r2SCAN predicts that Rb3Ba7Ni5Ir5O30 (space group P3m1) has a cell volume V (Z = 1) of 675.0 Å³.

HSE06 predicts that VCu (space group Pm-3m) has a conventional cell volume of 25.37 Å³ and a number of atoms in the cell of 2.

r2SCAN gives WMn2FeP4 (space group Cc) a volume of the unit cell (32 atoms) of 428.8 Å³.

HISS gives Sc3BC3 (space group P4/mmm) a conventional cell volume of 86.20 Å³, a number of atoms in the cell of 7 and a volume per atom of 12.31 Å³.

MACE-MPA-0 (machine-learned potential) gives ordered Si0.5Ge0.5 (space group I-4m2) a volume of the unit cell (4 atoms) of 69.02 Å³.

r2SCAN predicts that CaMgAu2Si2 (space group P-3m1) has a conventional cell volume of 114.7 Å³ and a number of formula units Z of 1.

r2SCAN gives Fe2Co2Ga (space group R-3m) a volume of the conventional unit cell (hexagonal axes, Z = 3) of 175.5 Å³.

r2SCAN gives MnWCr10 (space group P-1) a unit cell volume of 140.3 Å³ and a number of atoms in the cell of 12.

GAM gives MgHfCd2 (space group P4/mmm) a unit cell volume of 86.97 Å³, a number of formula units Z of 1 and a volume per atom of 21.74 Å³.

PBEsol gives Sc3InGa4N8 (space group P1) a unit cell volume of 206.2 Å³ and a number of formula units Z of 1.

LDA gives InHgBi2As2 (space group Pm) a unit cell volume of 153.6 Å³, a number of atoms in the cell of 6 and a volume per atom of 25.61 Å³.

r2SCAN predicts that Ti2Mn2FeSn (space group P-3m1) has a unit cell volume (6 atoms) of 91.68 Å³.

SevenNet-l3i5 (machine-learned potential) gives Cu3Au-type MnPt3 a unit-cell volume of 60.89 Å³, a number of formula units Z of 1 and a volume per atom of 15.22 Å³.

r2SCAN+rVV10 gives Ba3Pt (space group P-3m1) a cell volume (Z = 1) of 197.5 Å³.

r2SCAN gives EuMg2Bi2 (space group P-3m1) a cell volume V of 156.6 Å³, a number of formula units Z of 1 and a volume per atom of 31.32 Å³.

MACE-MPA-0 (machine-learned potential) predicts that KLaZr2O6 (space group I-42m) has a unit cell volume (Z = 2) of 285.2 Å³.